Simulation summary

LDA run on (11-20) Al4PAsSb2 surface (P3m1), slab thickness = 6.2 Å finished: surface ionization energy = 5.35 eV
r2SCAN+rVV10 run on CdZnTe2(001) [P-4m2] [zincblende (100)] covered by Ir(100) [Fm-3m] finished: minimum interfacial distance = 2.49 angstrom, interface dipole potential = 1.11 eV
r2SCAN run on Sr2Cu6P5 (I4/mmm) finished: free-carrier plasma frequency = 3.05 eV, square root of the mean-square Fermi velocity = 5.48 ×10⁵ m/s, bulk resistivity × electron mean free path = 30.6 ×10⁻¹⁶ Ω m², ωp,min = 2.61 eV, maximum plasma frequency = 3.25 eV, ρλ product along the best axis = 27.3 ×10⁻¹⁶ Ω m²
r2SCAN+D3(BJ)-ATM run on Sc2AlF9 (P-3m1), (0001) biaxial strain, ε = -1.6% finished: minimum optical phonon frequency ω_min at the Γ point (imaginary modes negative) = -25.54 cm^-1, orientationally averaged electronic relative permittivity εr,∞ = 2.050, long-wavelength index of refraction (isotropic average) = 1.432, birefringence Δn (ne − no) = 0.014
r2SCAN run on Pt5Zn2Sn (Pbam) finished: Pt 5d orbital occupancy per atom = 9.2, band center ε_5d − EF of occupied Pt states = -3.33 eV, Zn 3d orbital occupancy per atom = 10, band center ε_3d − EF of occupied Zn states = -7.33 eV, Sn 5s orbital occupancy per atom = 1.4, band center ε_5s − EF of occupied Sn states = -8.86 eV
r2SCAN + spin-orbit coupling run on SrPdPt2O6 (Cmmm) (remark: The undoped crystal's own electrons and holes change the coefficient by 10 μV/K or more up to 10¹⁸ per cm³ at 300 K, up to 10²⁰ at 600 K and up to 10²⁰ at 900 K, and the second set's often at heavier doping and lower temperature too. Those values hang on the gap, and on giving electrons and holes the same relaxation time. r2SCAN usually makes a gap too narrow. HSE06 gives these bands a gap of 1.67 eV) finished: intrinsic Seebeck coefficient along the c axis at room temperature = 160 μV/K, intrinsic Seebeck coefficient along the c axis at 600 K = 90 μV/K, intrinsic Seebeck coefficient along the c axis at 900 K = 27 μV/K
PBEsol run on Nb3Cu (Cmmm) (remark: without LO-TO splitting) finished: highest Γ-point phonon frequency = 232 cm^-1
GW (G0W0@r2SCAN) run on K8NaLi3P4 (Imm2) finished: theoretical band gap = 1.36 eV